DFT results

| crystal | space group | case | functional | remark | surface electron affinity [eV] |
|---|---|---|---|---|---|
| α-Ba2ZrF8 (001) | - | top layer F, then 2 F, from the bulk band edges | HSE | - | 0.87 |
| tetragonal CsAuBr3 perovskite (100) | I4/mmm | 11.5 Å thin film | WC | - | 5.39 |
| monoclinic Zr(AsO4)F (110) | C2/m | top layer F, then O, from the bulk band edges | HSE | - | 3.76 |
| orthorhombic Sr3Cu2O5 (110) | Immm | top layer 2 O, then Sr3Cu2O3, from the bulk band edges | r²SCAN | - | 4.36 |
| Ba3SiS5 | Pnma | (100) surface, ending in Ba over S and 2 S, from the bulk band edges | HSE | - | 0.96 |
| rhombohedral CaRhF6 (0001) | R-3 | top layer 3 F, then Rh, from the bulk band edges | r²SCAN | - | 8.76 |
| orthorhombic SrS3 (100) | Aea2 | 13.5 Å thin film | GGA-PBEsol | - | 3.49 |
| tetragonal PbTiO3 (100) | - | top layer a half layer of PbO, then TiO2, from the bulk band edges | r²SCAN | - | 3.03 |
| monoclinic SnGeO3 (100) | P21/c | top layer O, then Ge, from the bulk band edges | HSE | - | 3.54 |
| triclinic NiV2Te2O10 (101) | P-1 | top layer O, then a half layer of Te and O, from the bulk band edges | r2SCAN+U | - | 4.58 |
| monoclinic PbCdSn2S4 | Pm | two-dimensional crystal, 1-layer slab | r2SCAN+rVV10 | doubtful | 2.86 |
| double perovskite LiLa2OsO6 (010) | - | top layer O, then O, from the bulk band edges | r²SCAN | - | 3.80 |
| trigonal CaIr2P2 (0001) | P3221 | top layer a half layer of CaIr, then P, from the bulk band edges | r²SCAN | - | 4.01 |
| trigonal AgScSe2 (10-12) | P-3m1 | top layer Se, then AgSc, from the bulk band edges | r²SCAN | - | 4.48 |
| monoclinic Ca2RhNbO6 (010) | P21/c | top layer 2 O, then Ca, from the bulk band edges | HSE | - | 3.58 |
| cubic PtGeTe (001) | P213 | 9.4 Å thin film | HSE | - | 4.63 |
| tetragonal ordered Mg0.5Zn0.5SiAs2 (101) | I-4 | top layer a half layer of As, then Zn, from the bulk band edges | r²SCAN | - | 3.48 |
| monoclinic LaZnB5O10 (10-1) | P21/c | top layer O, then O, B (out of BO2), 2 O (out of BO2), O, B, BO, Zn, B and LaO3, from the bulk band edges | r²SCAN | - | 2.05 |
| monoclinic ZnAl2Se2S2 (100) | C2 | top layer Se (out of SeS), then S (out of SeS) and ZnAl2, from the bulk band edges | r²SCAN | - | 4.21 |
| thortveitite-type Mg2As2O7 (010) | C2/m | top layer Mg, then 2 O, from the bulk band edges | r²SCAN | - | 3.35 |
| orthorhombic In2SiF6 (001) | Fmmm | top layer In, then 2 F, from the bulk band edges | HSE | - | 2.48 |
| cubic Cs2RbGaF6 (110) | Fm-3m | 12.9 Å thin film | r²SCAN | - | 1.13 |